Calculated properties

Within GGA-PBE, gupeiite (triiron silicide) is found to have a cell volume of 175.8 Å³ and a number of atoms in the cell of 16.